Simulation summary

DFT-LDA gives 21R-silicon carbide a unit cell volume (hexagonal axes, Z = 21) of 439.6 Å³.